formula & space group & case & method & remark & result \\
\hline
monoclinic LaYMo2Si2C & Cm, No. 8 & - & r²SCAN & metallic, and in good metals electrons carry most of the heat & Pugh ratio (K/G) 1.94; vl 5.97 km/s; transverse sound velocity 3.30 km/s; average sound velocity 3.67 km/s; Debye temperature 413 K; κL,min 1.0 W m⁻¹ K⁻¹ \\
Cr3Si in contact with 3C-SiC(001) & - & - & r²SCAN & - & interfacial energy σ 2.66 J/m² \\
monoclinic ScSi4B18C & C2/m, No. 12 & - & r²SCAN & - & shear modulus G 154 GPa; Young's modulus 361 GPa; Poisson's coefficient ν 0.17; D_calc 2.63 g/cc; incompressibility K 184 GPa; Ranganathan–Ostoja-Starzewski anisotropy index 0.21 \\
Zr3Pt & Pm-3n & - & HSE & - & frequency of the lowest Γ-point optical mode (negative values denote imaginary frequencies) 94.61 cm-1 \\
Hf2Ni in contact with Ga2AsSb(001) & - & - & r²SCAN & - & interfacial energy σ -0.24 J/m² \\
monoclinic ordered Mg0.5Zn1.5Rh & P21/m, No. 11 & - & r²SCAN & - & C44 64.8 GPa; C55 22.3 GPa; C66 76.4 GPa; C15 1.2 GPa; C25 15.6 GPa; C35 -9.7 GPa \\
Zr6In5Sn & Immm & - & r²SCAN & - & 4d-projected local density of states at the Fermi level per eV per zirconium atom 0.78; 5s-projected local density of states at the Fermi level per eV per indium atom 0.031; 5p-projected local density of states at the Fermi level per eV per indium atom 0.15; 5s-projected local density of states at the Fermi level per eV per tin atom 0.026; 5p-projected local density of states at the Fermi level per eV per tin atom 0.13 \\
orthorhombic Cs2Al2Si3O10 & Fdd2, No. 43 & electrons as charge carriers & HSE06 with spin–orbit coupling & - & thermopower S with 1e+18 carriers/cm³ at 300 K -391 μV K⁻¹; thermopower S with 1e+19 carriers/cm³ at 300 K -201 μV K⁻¹; thermopower S with 1e+20 carriers/cm³ at 300 K -62 μV K⁻¹ \\